DFT results

Within DFT-r2SCAN, Pr$_{8}$B$_{7}$Cl$_{7}$ (P$\bar{1}$) is found to have a reflectance (450 nm) of 31 %, a reflectance (550 nm) of 32 %, a reflectance (633 nm) of 35 % and a reflectance (650 nm) of 36 %.
VY$_{2}$O$_{5}$ (P2$_{1}$2$_{1}$2$_{1}$) was studied in r²SCAN+U, where its elastic constant (C11) equals 305 GPa, its elastic constant (C12) equals 120 GPa, its elastic constant (C13) equals 126 GPa, its elastic constant (C22) equals 206 GPa, its elastic constant (C23) equals 107 GPa and its elastic constant (C33) equals 225 GPa.
hafnium tetrachloride (HfCl$_{4}$) (P2/c) was studied in r²SCAN+rVV10, where its hole mass (at 3° from [101]) equals 1.7 m_e, its hole mass (along b) equals 1.8 m_e and its hole mass (at 4° from [10−1]) equals 44 m_e.
Within r²SCAN+rVV10 with HSE06 band edges, ML PtSe$_{2}$/RuO$_{2}$(110) (remark: this method failed a lab check: a barrier's change between two contacts, against spectra) is found to have an electron barrier of 1.17 eV and a hole barrier of 0.575 eV.
a film of W(110) [Im$\bar{3}$m] on LaZn$_{5}$(0001) [P6/mmm] was studied in r²SCAN+rVV10, where its work of separation equals 3.96 J/m², its shortest distance across equals 2.55 Å and its contact potential equals 0.0772 eV.
Within r²SCAN+rVV10 and r²SCAN, ordered Ga$_{0.5}$Al$_{0.5}$Sb (R3m) is found to have an electron Frohlich coupling of 0.038, an electron polaron binding of 1.2 meV, an electron polaron mass of 0.064 m_e, a hole Frohlich coupling of 0.087, a hole polaron binding of 2.9 meV and a hole polaron mass of 0.37 m_e.
Sn$_{4}$Ti$_{2}$Pa$_{2}$O$_{13}$ (P1) was studied in DFT-r2SCAN, where its density equals 6.30 g/cm³, its energy above competing phases equals 86 meV/atom and its cohesive energy equals 6.11 eV/atom.
ZnRb$_{2}$F$_{6}$ (Fm$\bar{3}$m) was studied in DFT-PBEsol, where its formation energy equals -2.01 eV per atom.
SnZrAu$_{2}$ (P4/mmm) was studied in DFT-r2SCAN, where its volume equals 19.7 Å³ per atom.
a film of InAs(110) [F$\bar{4}$3m] on Dy$_{2}$O$_{3}$(110) [Ia$\bar{3}$] was studied in r²SCAN+rVV10, where its work of separation equals 0.67 J/m², its shortest distance across equals 2.18 Å and its interface dipole equals 1.70 eV.
Within DFT-r2SCAN, SrAsPN$_{4}$ (Cc) (same cell size and shape as CaAsPN$_{4}$) is found to have a mean distance to the nearest neighbour of 1.789 Å and a mean distance from the Sr site to its 7 nearest neighbours of 2.661 Å.
Zn$_{4}$Ca$_{3}$ (Immm) was studied in DFT-r2SCAN, where its lattice constant a equals 4.023 Å, its lattice constant b equals 4.400 Å, its lattice constant c equals 19.20 Å, its density equals 3.731 g/cm³, its mean distance to the nearest neighbour equals 2.793 Å and its shortest distance between two atoms equals 2.509 Å.
Within DFT-HSE06, a lithium-on-mercury substitution in Hg$_{2}$P$_{2}$O$_{7}$·2H$_{2}$O (P$\bar{1}$) (2i site at (0.19, 0.23, 0.02)) (remark: further charges may be stable) is found to have a transition level above valence band (0/-1) of 0.66 eV and a transition level below conduction band (0/-1) of 3.11 eV.
Within DFT-r2SCAN, SnRhTi (Cm) (at a temperature of 600 K) is found to have a frequency below which heat is carried in 100 nm grains (50%) of 68 cm-1 and a frequency below which heat is carried in 100 nm grains (90%) of 156 cm-1.
Within r²SCAN+rVV10 with HSE06 band edges, a silicon-on-gallium substitution in GaPoBr (P2$_{1}$/c) (at the defect's most favorable μ limit) is found to have a formation energy with Fermi level in mid gap of 0.79 eV.
Within DFT-r2SCAN, AgCrTi (P4/nmm) is found to have an absorption of a small sphere in water (400 to 700 nm) of 14 μm²/μm³ and an absorption of a small sphere in water (700 to 1350 nm) of 3.8 μm²/μm³.